[revTPSS] ScRhCuSi2 in #119: volume of the conventional unit cell (10 atoms) = 147.1 Å³
[LDA] Zr3ZnC in #221: volume of the conventional unit cell (5 atoms) = 86.77 Å³
[HSE06] MgZn3Se4 in #6: volume of the conventional unit cell = 191.8 Å³, number of formula units Z = 1
[r2SCAN+D3(BJ)] COTe in R3m: volume of the conventional unit cell (hexagonal axes) = 247.1 Å³, number of formula units Z = 3
[PBE+U] K2NiInF7 in #46: volume of the conventional unit cell (Z = 4) = 702.2 Å³, volume per atom = 15.96 Å³
[PBEsol] KGeP in #156: volume of the conventional unit cell = 74.24 Å³, number of atoms in the cell = 3
[r2SCAN] K3AuSe2 in #167: volume of the conventional unit cell (hexagonal axes) = 1256 Å³, number of formula units Z = 6
[PBEsol] Mg2PdSn2 in #141: volume of the conventional unit cell = 424.3 Å³, number of atoms in the cell = 20, volume per atom = 21.22 Å³
[EAM (force field)] Ti2CuAl2 in #107 (remark: doubtful: it relaxed to a cell whose proportions differ from the given one's by over 8%): volume of the conventional unit cell (Z = 2) = 162.8 Å³
[SCAN+rVV10] KAs4O6I in #191: volume of the conventional unit cell (12 atoms) = 218.2 Å³, volume per atom = 18.19 Å³
[PBE] Cs3MgInSn3 in #31: volume of the conventional unit cell = 757.9 Å³, number of atoms in the cell = 16
[r2SCAN] PtNiSi2 in #99: volume of the conventional unit cell (Z = 1) = 52.25 Å³, volume per atom = 13.06 Å³
[PET-OMat-S (machine-learned potential)] ZnTiN2 in #122: volume of the conventional unit cell (Z = 4) = 196.7 Å³
[LDA] Zn4SSeTe2 in #160: volume of the conventional unit cell (hexagonal axes) = 580.7 Å³, number of atoms in the cell = 24
[r2SCAN50] GdScO2 in #166: volume of the conventional unit cell (hexagonal axes) = 207.1 Å³, number of atoms in the cell = 12
[PBEsol] Y3AuZn2Ga3 in P-62m: volume of the conventional unit cell = 174.8 Å³, number of formula units Z = 1
[PET-MAD-S 1.6 (machine-learned potential)] HfNbZr2Ti4As4 in #38: volume of the conventional unit cell (24 atoms) = 414.1 Å³, volume per atom = 17.25 Å³
[PBEsol] YAlO3 in #167: volume of the conventional unit cell (hexagonal axes) = 302.7 Å³, number of atoms in the cell = 30
[optB86b-vdW] Na2YSbO4 in #10: volume of the conventional unit cell (Z = 1) = 112.1 Å³, volume per atom = 14.01 Å³
[PBEsol] PtFe in Pmma: volume of the conventional unit cell = 53.48 Å³, number of formula units Z = 2
[optPBE-vdW] YRu3AlSn in #187: volume of the conventional unit cell = 111.7 Å³, number of formula units Z = 1
[PBEsol] LaO2 in C2/m: volume of the conventional unit cell = 180.8 Å³, number of formula units Z = 4
[PET-MAD-S 1.6+D3(BJ) (machine-learned potential)] AcZn2PN4 in #121: volume of the conventional unit cell = 195.4 Å³, number of formula units Z = 2, volume per atom = 12.21 Å³
[LDA] zinc-blende InN: volume of the conventional unit cell = 120.1 Å³, number of atoms in the cell = 8